Simulation summary

Crystal, Space group, Theory, Remark, Total magnetic moment per formula unit [μB]
NbAl2Mn3, P4/mmm, DFT (LDA), another spin order may be lower, 3.56
SrHf4N6, Cmcm, DFT-r2SCAN, -, 0.00
ScNb2Ni2O9, "Cmc2_1, orthorhombic", PBE+U, another spin order may be lower, 3.00
Mn3Fe2Si3, P63/mcm, DFT-r2SCAN, -, 12.91